r²SCAN+U gives monoclinic Ca1 F5 V1 [C2/c] a maximum altermagnetic splitting ΔE_max of 0.02 eV, an average altermagnetic spin splitting of 0.005 eV and an E(lowest non-altermagnetic order) − E(lowest altermagnetic order) of 0.0 meV per magnetic atom. r2SCAN predicts that orthorhombic H5 K1 Mn2 [I222] has a maximum altermagnetic splitting ΔE_max of 0.32 eV, an average altermagnetic spin splitting of 0.099 eV and an E(lowest non-altermagnetic order) − E(lowest altermagnetic order) of 4.3 meV per magnetic atom. r²SCAN+rVV10 gives tetragonal As4 Hf1 K4 Mn2 [I4̄2m] a maximum altermagnetic splitting ΔE_max of 0.91 eV, an average altermagnetic spin splitting of 0.299 eV and an E(lowest non-altermagnetic order) − E(lowest altermagnetic order) of 0.9 meV per magnetic atom. r2SCAN gives orthorhombic O3 Ru1 Y1 [Pnma] a maximum altermagnetic splitting ΔE_max of 0.12 eV, an average altermagnetic spin splitting of 0.016 eV and an E(lowest non-altermagnetic order) − E(lowest altermagnetic order) of 6.6 meV per magnetic atom. r²SCAN+rVV10 predicts that α-silver difluoride has a maximum altermagnetic splitting ΔE_max of 0.15 eV, an average altermagnetic spin splitting of 0.037 eV and an E(lowest non-altermagnetic order) − E(lowest altermagnetic order) of 1.8 meV per magnetic atom. r2SCAN gives CuCr2O4 [I41/amd] a maximum altermagnetic splitting ΔE_max of 0.25 eV, an average altermagnetic spin splitting of 0.039 eV and an E(lowest non-altermagnetic order) − E(lowest altermagnetic order) of 1.3 meV per magnetic atom. r2SCAN predicts that orthorhombic neodymium cuprate (Nd₂CuO₄) [Cmce] has a maximum altermagnetic splitting ΔE_max of 0.06 eV, an average altermagnetic spin splitting of 0.007 eV and an E(lowest non-altermagnetic order) − E(lowest altermagnetic order) of 0.0 meV per magnetic atom. r2SCAN predicts that monoclinic Co1 Fe1 Na3 O5 [C2] has a maximum altermagnetic splitting ΔE_max of 0.12 eV, an average altermagnetic spin splitting of 0.034 eV and an E(lowest non-altermagnetic order) − E(lowest altermagnetic order) of 3.5 meV per magnetic atom. r2SCAN predicts that orthorhombic F7 Fe1 K1 Ru1 [Imma] has a maximum altermagnetic splitting ΔE_max of 0.21 eV, an average altermagnetic spin splitting of 0.052 eV and an E(lowest non-altermagnetic order) − E(lowest altermagnetic order) of 7.3 meV per magnetic atom. r²SCAN+U gives CaMoO3 [P21/c] a maximum altermagnetic splitting ΔE_max of 0.36 eV, an average altermagnetic spin splitting of 0.069 eV and an E(lowest non-altermagnetic order) − E(lowest altermagnetic order) of 8.9 meV per magnetic atom. r2SCAN predicts that MnGeAs2 [I-42d] has a maximum altermagnetic splitting ΔE_max of 0.31 eV, an average altermagnetic spin splitting of 0.040 eV and an E(lowest non-altermagnetic order) − E(lowest altermagnetic order) of 21.0 meV per magnetic atom. r²SCAN+rVV10 predicts that tetragonal Li1 Mn1 P1 [P4₂22] has a maximum altermagnetic splitting ΔE_max of 0.30 eV, an average altermagnetic spin splitting of 0.052 eV and an E(lowest non-altermagnetic order) − E(lowest altermagnetic order) of 36.0 meV per magnetic atom.